DFT results

formula & space group & system & functional & remark & mean hole mass in HSE06 [mₑ] \\
\hline
Cd$_5$Te$_4$S & R3m & carriers: both & HSE06 with spin-orbit coupling where it matters, averaged at 300 K, over all directions & - & 0.36 \\
BiGa$_2$S$_4$ & P4/nnc & - & HSE06 with spin-orbit coupling where it matters, averaged at 300 K, over all directions & - & 2.42 \\
Ca$_2$PtN$_2$ & I4/mmm & - & HSE06 with spin-orbit coupling where it matters, averaged at 300 K, over all directions & without spin-orbit coupling & 0.62 \\